Computed values

Q: What does DFT-r2SCAN give for Hf3ZnO (Cmcm)?
A: The r2SCAN resistivity of a square wire of width 8 nm at 300 K is 30.1 μΩ-cm.

Task: estimate the DFT-r2SCAN result for TaNbB₂ (Amm2).
Answer: r2SCAN resistivity of a square wire of width 8 nm at 300 K 23.5 μΩ-cm

Task: estimate the DFT-r2SCAN result for ZrCu₂Zn (Fm3̄m).
Answer: r2SCAN resistivity of a square wire of width 8 nm at 300 K 34.6 μΩ-cm